| formula | symmetry | functional | result |
|---|---|---|---|
| C14H17BF2N4 | P-1 | r²SCAN+rVV10 | unit cell volume 673.4 Å³; number of formula units Z 2 |
| Ga2BAs2Sb | Imm2 | PBEsol | unit cell volume (12 atoms) 250.7 Å³; volume per atom 20.89 Å³ |
| Sr2AgGa | P4/mmm | PBEsol | unit cell volume (Z = 1) 112.8 Å³; volume per atom 28.20 Å³ |
| KNb3O8 | Cmcm | optB88-vdW | unit cell volume 729.1 Å³; number of formula units Z 4; volume per atom 15.19 Å³ |
| In2GaAs3 | Cc | PBE | unit cell volume 661.0 Å³; number of atoms in the cell 24; volume per atom 27.54 Å³ |
| Hf5Ir4Pd | P4/mmm | PET-MAD-S 1.6 (machine-learned potential) | unit cell volume 174.0 Å³; number of formula units Z 1; volume per atom 17.40 Å³ |
| GaSc2BN4 | P3m1 | PET-OMAD-S (machine-learned potential) | unit cell volume 91.35 Å³; number of atoms in the cell 8 |
| TiGeO4 | Cmmm | rigid-ion Morse (force field) | unit cell volume 119.1 Å³; number of atoms in the cell 12; volume per atom 9.925 Å³ |
| NbPt2Ag | P4/mmm | HSE06 | unit cell volume (4 atoms) 65.22 Å³ |
| TaHfC2 | R-3m | optB88-vdW | unit cell volume (hexagonal axes) 142.0 Å³; number of atoms in the cell 12; volume per atom 11.84 Å³ |
| CsLiV2Si4O12 | C2/m | r²SCAN+U | unit cell volume 504.0 Å³; number of formula units Z 2 |
| Ta2Sn2S7Se | P3m1 | HSE06+D3(BJ) | unit cell volume 241.6 Å³; number of formula units Z 1 |
| D03 Fe3Al | - | WC | unit cell volume 183.9 Å³; number of formula units Z 4 |
| C8H7BrO2Ru | P-1 | rVV10 | unit cell volume 449.3 Å³; number of atoms in the cell 38 |
| Mg3As2 | Pn-3m | MACE-MPA-0+D3(BJ) (machine-learned potential) | unit cell volume (10 atoms) 234.1 Å³ |
| NbI5 | P-1 | PBE+D3 | unit cell volume (Z = 2) 446.0 Å³; volume per atom 37.17 Å³ |
| Mg2PbBi2 | P-3m1 | r²SCAN+rVV10 | unit cell volume (5 atoms) 153.7 Å³ |
| K2BaSrI6 | R3 | r2SCAN | unit cell volume (hexagonal axes) 1519 Å³; number of formula units Z 3 |
| Si5C2Sn3 | Cm | SevenNet-0 (machine-learned potential) | unit cell volume 405.0 Å³; number of formula units Z 2; volume per atom 20.25 Å³ |
| Mn3Ru3AsP2 | P-62m | PBE | unit cell volume 125.2 Å³; number of atoms in the cell 9 |
| CuCo | Pmma | r2SCAN | unit cell volume 44.94 Å³; number of formula units Z 2; volume per atom 11.24 Å³ |
| Sr5MnFe4O10 | Cmmm | r²SCAN+U | unit cell volume (Z = 4) 1110 Å³; volume per atom 13.88 Å³ |
| In3GaN4 | P-43m | PET-OMat-S (machine-learned potential) | unit cell volume 119.3 Å³; number of formula units Z 1; volume per atom 14.91 Å³ |
| Ba3PtZrSe2S4 | Cc | r2SCAN | unit cell volume (Z = 4) 1206 Å³ |